Computed values

MACE-MPA-0 (machine-learned potential) gives Hf2Au3Zn (P4mm) a unit cell volume of 110.2 Å³ and a number of atoms in the cell of 6. DFT (r2SCAN) gives Sc3PtNi2 (P4/mmm) a unit cell volume (6 atoms) of 97.92 Å³. HSE06+D3(BJ) predicts that C20H28Br2O4 (P2_1/c) (remark: doubtful: the cell isn't fully relaxed) has a unit cell volume (108 atoms) of 1035 Å³ and a volume per atom of 9.579 Å³. DFT (PBEsol) predicts that GeSn2N4 (R3m) has a unit cell volume (hexagonal axes) of 510.1 Å³ and a number of atoms in the cell of 42. r2SCAN+rVV10 predicts that V8N (P4_2/mnm) has a unit cell volume of 221.2 Å³ and a number of atoms in the cell of 18. rev-vdW-DF2 gives Pb8C7Ge (P3m1) a unit cell volume of 326.4 Å³ and a number of atoms in the cell of 16. r2SCAN+rVV10 gives padmaite (BiPdSe) a unit cell volume of 270.0 Å³ and a number of formula units Z of 4. DFT-LDA predicts that ZrMoSe8 (P422) has a unit cell volume of 217.7 Å³ and a number of atoms in the cell of 10. DFT (r2SCAN) predicts that Cu2MgSiSeS3 (Pmn2_1) has a unit cell volume of 310.9 Å³ and a number of formula units Z of 2. DFT (r2SCAN) gives LaMgAl (Imma) a unit cell volume of 298.0 Å³ and a number of atoms in the cell of 12. r2SCAN+U predicts that CuB4O7 (Cmcm) has a unit cell volume of 357.6 Å³ and a number of atoms in the cell of 48. PET-MAD-S 1.6 (machine-learned potential) predicts that Rb2NaSbCl6 (Fm-3m) has a unit cell volume (Z = 4) of 1216 Å³. revPBE predicts that CuCoAl2 (P4/mmm) has a unit cell volume (Z = 1) of 50.76 Å³ and a volume per atom of 12.69 Å³. DFT (r2SCAN) predicts that K3Si(NO3)F6 (P6_3/mmc) has a unit cell volume (Z = 2) of 386.1 Å³. DFT (r2SCAN) gives Y2N (I41/amd) a unit cell volume (12 atoms) of 249.8 Å³. DFT (PBE) predicts that wurtzite ZnTe (P6_3mc) has a unit cell volume (4 atoms) of 118.1 Å³ and a volume per atom of 29.53 Å³. hybrid DFT (HSE06) predicts that Ba2ThGeO6 (Fm-3m) has a unit cell volume (40 atoms) of 591.6 Å³. DFT (PBEsol) predicts that Fe2Pd3Au (P4/mmm) has a unit cell volume of 84.49 Å³ and a number of atoms in the cell of 6. r2SCAN+D3(BJ) gives W2MoSe4Te2 (P3m1) a unit cell volume (Z = 1) of 204.5 Å³ and a volume per atom of 22.72 Å³. PBE+D3(BJ) gives VSn2S2Se4 (C2/m) a unit cell volume (18 atoms) of 403.7 Å³. DFT (PBEsol) predicts that LiCoNbSe4 (R3m) has a unit cell volume (hexagonal axes) of 377.4 Å³ and a number of formula units Z of 3. DFT (PBEsol) predicts that Gd2CoTiO6 (Fm-3m) has a unit cell volume of 431.9 Å³ and a number of formula units Z of 4. DFT (PBEsol) predicts that AgPAsN (P1) has a unit cell volume (Z = 4) of 268.7 Å³ and a volume per atom of 16.79 Å³. LAK gives TiCu2Si (F-43m) a unit cell volume (16 atoms) of 215.1 Å³ and a volume per atom of 13.44 Å³.